DFT results

With r2SCAN with HSE06 band edges, we obtain for a V(Ba) center in double perovskite Ba2ZnMoO6 (at the chemical potential limit most favorable to the defect) (remark: further charges may be stable) a formation energy at the VBM for charge state +4 of 1.47 eV, a formation energy at the VBM for charge state +3 of 1.15 eV, a formation energy at the VBM for charge state +2 of 2.04 eV, a formation energy at the VBM for charge state +1 of 3.41 eV, a formation energy at the VBM for charge state 0 of 4.67 eV and a formation energy at the VBM for charge state -2 of 6.56 eV.